Computed values

Within r2SCAN+D3(BJ), orthorhombic C₄H₁₆Cl₆N₂Pt in Immm, no. 71 (at 2 GPa) (remark: doubtful) is found to have a hole mass (harmonic mean over directions) of 3.935 m_e.
orthorhombic Zn₆Hg₂S₆TeSe in Imm2, no. 44 (-1.6% biaxial strain in the (001) plane) was studied in DFT-PBEsol, where its hole mass (harmonic mean over directions) equals 0.218 m_e, its energy relative to the unstrained cell equals 2.769 meV/atom and its mean in-plane stress, positive in tension equals -1.208 GPa.
Within DFT-PBEsol, orthorhombic YAlGeO₅ in Pbam, no. 55 (+4.5% biaxial strain in the (010) plane) (remark: doubtful) is found to have a hole mass (harmonic mean over directions) of 1.625 m_e.
B5N2PAs2 in Cm was studied in DFT (LDA), where its hole mass (harmonic mean over directions) equals 0.315 m_e.
Within r2SCAN+rVV10, trigonal HfSn₂SSe₅ in P3m1, no. 156 (+1.5% uniaxial strain along [1-100]) is found to have a hole mass (harmonic mean over directions) of 0.605 m_e, an energy relative to the unstrained cell of 1.926 meV/atom and a uniaxial stress, positive in tension of 1.646 GPa.
MgCd2Zn3Te6 in Pmm2 was studied in DFT-PBEsol, where its hole mass (harmonic mean over directions) equals 0.227 m_e, its shear modulus (Hill average) equals 17.35 GPa, its Young's modulus (Hill average) equals 46.06 GPa, its Poisson's ratio (Hill average) equals 0.327 and its longitudinal speed of sound in a polycrystal equals 3.524 km/s.
Within DFT-PBEsol, Cd4ZnSeTe4 in R3m is found to have a hole mass (harmonic mean over directions) of 0.137 m_e.
α-quartz SiO2 in P3221 was studied in vdW-DF-C09 (remark: doubtful), where its hole mass (harmonic mean over directions) equals 3.640 m_e.